Computed values

According to HISS, Y3Zn4Ga4 [C2/m] has a near-Fermi-level density of states (DOS, window half-width ≈ 0.4 eV) of 0.183 states/eV per atom.
At the r2SCAN meta-GGA level, Co-site Ni in Fe2Co [P-6m2] (12.5% Ni) (remark: doubtful: the cells may be in different spin or electronic states, so their differences needn't come from the stated change) shows a near-Fermi-level density of states (DOS, window half-width ≈ 0.4 eV) of 1.024 states/eV per atom and a total magnetic moment per cell of 52.75 μB.